Computed values

crystal & symmetry & theory & remark & result \\
\hline
orthorhombic MoW$_{2}$Ta$_{3}$ & Cmm2, #35 & optB88-vdW & - & cell volume V (Z = 2) 203.3 Å³ \\
LiYS2 & R-3m & DFT-LDA & - & cell volume V (hexagonal axes) 228.1 Å³; number of formula units Z 3 \\
tetragonal Al$_{2}$GaInSb$_{4}$ & P$\bar{4}$m2, #115 & DFT (PBE) & - & unit cell volume 252.7 Å³; number of formula units Z 1 \\
HgGa2Se2 & R-3m & DFT-LDA & doubtful: it relaxed to a cell whose proportions differ from the given one's by over 8% & conventional cell volume (hexagonal axes, Z = 3) 370.9 Å³; volume per atom 24.73 Å³ \\
rhombohedral Fe$_{3}$GaO$_{6}$ & R3, #146 & DFT (PBEsol) & - & volume of the unit cell (hexagonal axes, Z = 3) 292.4 Å³ \\
triclinic Ti$_{3}$Fe$_{5}$O$_{12}$ & P1, #1 & r2SCAN+U & - & volume of the unit cell 210.4 Å³; number of atoms in the cell 20; volume per atom 10.52 Å³ \\
Sc4ZrAg5 & P4/mmm & r2SCAN+D3(BJ)-ATM & - & cell volume V 196.9 Å³; number of formula units Z 1 \\
orthorhombic Zn$_{3}$CdO$_{4}$ & Amm2, #38 & SevenNet-l3i5+D3(BJ) (machine-learned potential) & - & conventional cell volume 211.3 Å³; number of atoms in the cell 16; volume per atom 13.20 Å³ \\